DFT results

With r2SCAN and r2SCAN+rVV10, we obtain for Ba2MgSbAs (Cmc21) (remark: signs depend on the cell's orientation) a clamped-ion electro-optic coefficient r23 of 1.02 pm/V, a clamped-ion electro-optic coefficient r42 of 0.99 pm/V, a clamped-ion electro-optic coefficient r33 of -0.50 pm/V, a clamped-ion electro-optic coefficient r13 of -0.07 pm/V and a clamped-ion electro-optic coefficient r51 of -0.07 pm/V.
Calculations on BiCaO3 (R3, rhombohedral) with DFT-r2SCAN (remark: signs depend on the cell's orientation) yield a clamped-ion electro-optic coefficient r22 of -2.43 pm/V, a clamped-ion electro-optic coefficient r11 of -0.81 pm/V, a clamped-ion electro-optic coefficient r33 of 1.38 pm/V, a clamped-ion electro-optic coefficient r13 of -1.23 pm/V, a clamped-ion electro-optic coefficient r51 of -1.22 pm/V and a clamped-ion electro-optic coefficient r41 of 0.00 pm/V.
With DFT-r2SCAN, we obtain for B3Ba3ClO9Pb2 (C2221, orthorhombic) (remark: signs depend on the cell's orientation) a clamped-ion electro-optic coefficient r52 of -0.30 pm/V, a clamped-ion electro-optic coefficient r41 of -0.30 pm/V and a clamped-ion electro-optic coefficient r63 of -0.30 pm/V.
Calculations on ZnIn4P4S (R3m) with r2SCAN and r2SCAN+rVV10 (remark: signs depend on the cell's orientation) yield a clamped-ion electro-optic coefficient r33 of -3.95 pm/V, a clamped-ion electro-optic coefficient r22 of 2.30 pm/V, a clamped-ion electro-optic coefficient r51 of 1.36 pm/V and a clamped-ion electro-optic coefficient r13 of 1.32 pm/V.
Calculations on As2IrSi3 (P1, triclinic) with DFT-r2SCAN (remark: signs depend on the cell's orientation) yield a clamped-ion electro-optic coefficient r33 of 2.82 pm/V, a clamped-ion electro-optic coefficient r31 of 1.33 pm/V, a clamped-ion electro-optic coefficient r53 of 1.36 pm/V, a clamped-ion electro-optic coefficient r21 of 0.20 pm/V, a clamped-ion electro-optic coefficient r11 of 0.19 pm/V and a clamped-ion electro-optic coefficient r23 of 0.13 pm/V.
Calculations on CaZn3O4 (Cm) with DFT-r2SCAN (remark: signs depend on the cell's orientation) yield a clamped-ion electro-optic coefficient r13 of -1.30 pm/V, a clamped-ion electro-optic coefficient r51 of -1.28 pm/V, a clamped-ion electro-optic coefficient r33 of 1.13 pm/V, a clamped-ion electro-optic coefficient r23 of -0.41 pm/V, a clamped-ion electro-optic coefficient r62 of 0.61 pm/V and a clamped-ion electro-optic coefficient r21 of 0.59 pm/V.
Calculations on Ag2BeS4Sn (I-42m, tetragonal) with DFT-r2SCAN (remark: signs depend on the cell's orientation) yield a clamped-ion electro-optic coefficient r41 of 1.01 pm/V and a clamped-ion electro-optic coefficient r63 of 1.06 pm/V.
Calculations on SnP2S6 (R3) with r2SCAN and r2SCAN+rVV10 (remark: signs depend on the cell's orientation) yield a clamped-ion electro-optic coefficient r33 of 2.75 pm/V, a clamped-ion electro-optic coefficient r22 of -2.08 pm/V, a clamped-ion electro-optic coefficient r11 of -0.12 pm/V, a clamped-ion electro-optic coefficient r51 of -0.09 pm/V, a clamped-ion electro-optic coefficient r13 of -0.06 pm/V and a clamped-ion electro-optic coefficient r41 of 0.00 pm/V.
With r2SCAN and r2SCAN+rVV10, we obtain for hexagonal BaBr2 (remark: signs depend on the cell's orientation) a clamped-ion electro-optic coefficient r11 of 0.26 pm/V.
With r2SCAN and r2SCAN+rVV10, we obtain for MgCdTe2 (Pm) (remark: signs depend on the cell's orientation) a clamped-ion electro-optic coefficient r33 of -3.37 pm/V, a clamped-ion electro-optic coefficient r62 of -2.10 pm/V, a clamped-ion electro-optic coefficient r21 of -1.88 pm/V, a clamped-ion electro-optic coefficient r42 of 1.83 pm/V, a clamped-ion electro-optic coefficient r23 of 1.75 pm/V and a clamped-ion electro-optic coefficient r11 of 0.96 pm/V.
Calculations on Se2Zr (P63mc, hexagonal) with r2SCAN and r2SCAN+rVV10 (remark: signs depend on the cell's orientation) yield a clamped-ion electro-optic coefficient r33 of 3.57 pm/V, a clamped-ion electro-optic coefficient r51 of -0.15 pm/V and a clamped-ion electro-optic coefficient r13 of -0.07 pm/V.
Calculations on AlCu2InS3Se (P1, triclinic) with DFT-r2SCAN (remark: signs depend on the cell's orientation) yield a clamped-ion electro-optic coefficient r23 of 1.69 pm/V, a clamped-ion electro-optic coefficient r42 of 1.71 pm/V, a clamped-ion electro-optic coefficient r41 of -0.11 pm/V, a clamped-ion electro-optic coefficient r52 of -0.09 pm/V, a clamped-ion electro-optic coefficient r63 of -0.10 pm/V and a clamped-ion electro-optic coefficient r22 of 1.03 pm/V.
Calculations on Ca4Al2Si2O11 (C2) with DFT-r2SCAN (remark: signs depend on the cell's orientation) yield a clamped-ion electro-optic coefficient r32 of 0.23 pm/V, a clamped-ion electro-optic coefficient r43 of 0.23 pm/V, a clamped-ion electro-optic coefficient r12 of -0.10 pm/V, a clamped-ion electro-optic coefficient r61 of -0.10 pm/V, a clamped-ion electro-optic coefficient r52 of -0.03 pm/V and a clamped-ion electro-optic coefficient r22 of -0.08 pm/V.
With DFT-r2SCAN, we obtain for GeKNO (Pca21, orthorhombic) (remark: signs depend on the cell's orientation) a clamped-ion electro-optic coefficient r33 of -0.93 pm/V, a clamped-ion electro-optic coefficient r13 of 0.37 pm/V, a clamped-ion electro-optic coefficient r51 of 0.35 pm/V, a clamped-ion electro-optic coefficient r23 of 0.26 pm/V and a clamped-ion electro-optic coefficient r42 of 0.22 pm/V.
With DFT-r2SCAN, we obtain for La6Al2GeS14 (P3) (remark: signs depend on the cell's orientation) a clamped-ion electro-optic coefficient r33 of 0.31 pm/V, a clamped-ion electro-optic coefficient r11 of -0.18 pm/V, a clamped-ion electro-optic coefficient r22 of -0.15 pm/V, a clamped-ion electro-optic coefficient r13 of -0.27 pm/V, a clamped-ion electro-optic coefficient r51 of -0.28 pm/V and a clamped-ion electro-optic coefficient r41 of 0.00 pm/V.
Calculations on ordered Mg0.8Cd0.2S (P3m1, trigonal) with DFT-r2SCAN (remark: signs depend on the cell's orientation) yield a clamped-ion electro-optic coefficient r33 of 0.24 pm/V, a clamped-ion electro-optic coefficient r22 of 0.35 pm/V, a clamped-ion electro-optic coefficient r13 of -0.32 pm/V and a clamped-ion electro-optic coefficient r51 of -0.31 pm/V.
Calculations on Cu2HfS4Zn (I-42m, tetragonal) with DFT-r2SCAN (remark: signs depend on the cell's orientation) yield a clamped-ion electro-optic coefficient r41 of -1.49 pm/V and a clamped-ion electro-optic coefficient r63 of -1.59 pm/V.
With DFT-r2SCAN, we obtain for Bi2F2O9Rb2Se3 (Cm, monoclinic) (remark: signs depend on the cell's orientation) a clamped-ion electro-optic coefficient r62 of -0.66 pm/V, a clamped-ion electro-optic coefficient r42 of 0.46 pm/V, a clamped-ion electro-optic coefficient r23 of 0.42 pm/V, a clamped-ion electro-optic coefficient r21 of -0.57 pm/V, a clamped-ion electro-optic coefficient r53 of -0.51 pm/V and a clamped-ion electro-optic coefficient r31 of -0.54 pm/V.
With DFT-r2SCAN, we obtain for AgHgAsS3 (Cc) (remark: signs depend on the cell's orientation) a clamped-ion electro-optic coefficient r13 of -1.62 pm/V, a clamped-ion electro-optic coefficient r11 of -1.85 pm/V, a clamped-ion electro-optic coefficient r51 of -1.70 pm/V, a clamped-ion electro-optic coefficient r21 of 2.31 pm/V, a clamped-ion electro-optic coefficient r53 of -0.73 pm/V and a clamped-ion electro-optic coefficient r62 of 2.50 pm/V.
With r2SCAN and r2SCAN+rVV10, we obtain for Ga2Te2Se (Cc) (remark: signs depend on the cell's orientation) a clamped-ion electro-optic coefficient r33 of 6.15 pm/V, a clamped-ion electro-optic coefficient r13 of -1.52 pm/V, a clamped-ion electro-optic coefficient r11 of 0.96 pm/V, a clamped-ion electro-optic coefficient r51 of -1.40 pm/V, a clamped-ion electro-optic coefficient r23 of -1.05 pm/V and a clamped-ion electro-optic coefficient r42 of -1.01 pm/V.
With DFT-r2SCAN, we obtain for half-Heusler CoSnTa (remark: signs depend on the cell's orientation) a clamped-ion electro-optic coefficient r41 of -0.71 pm/V.
Calculations on InPS2Se2 (C2, monoclinic) with r2SCAN and r2SCAN+rVV10 (remark: signs depend on the cell's orientation) yield a clamped-ion electro-optic coefficient r61 of -3.62 pm/V, a clamped-ion electro-optic coefficient r12 of -3.75 pm/V, a clamped-ion electro-optic coefficient r32 of 3.37 pm/V, a clamped-ion electro-optic coefficient r41 of 3.37 pm/V, a clamped-ion electro-optic coefficient r52 of 3.59 pm/V and a clamped-ion electro-optic coefficient r63 of 3.53 pm/V.
With r2SCAN and r2SCAN+rVV10, we obtain for FO2P (P212121, orthorhombic) (remark: signs depend on the cell's orientation) a clamped-ion electro-optic coefficient r41 of 0.05 pm/V, a clamped-ion electro-optic coefficient r63 of 0.05 pm/V and a clamped-ion electro-optic coefficient r52 of 0.05 pm/V.
Calculations on CuGaSTe (Cc, monoclinic) with DFT-r2SCAN (remark: signs depend on the cell's orientation) yield a clamped-ion electro-optic coefficient r23 of -3.49 pm/V, a clamped-ion electro-optic coefficient r42 of -3.39 pm/V, a clamped-ion electro-optic coefficient r51 of 3.16 pm/V, a clamped-ion electro-optic coefficient r13 of 3.27 pm/V, a clamped-ion electro-optic coefficient r53 of 1.68 pm/V and a clamped-ion electro-optic coefficient r31 of 1.68 pm/V.